DFT results

PBEsol predicts that Sr₂CaNSb (P4/mmm, #123) has a mean linear expansion coefficient α at 300 K of 13.16 10⁻⁶/K, a mode-averaged Grüneisen parameter at T = 300 K of 1.400, a Cp at 300 K of 118.50 J/(mol K) and a S_298.15 of 182.15 J/(mol K).
PBEsol, quasi-harmonic to first order, at constant pressure, with the electrons' part, if any gives SrAg₄Cd₂ (I4/mmm, #139) an isobaric heat capacity Cp at 300 K (PBEsol) of 179.9 J/(mol K).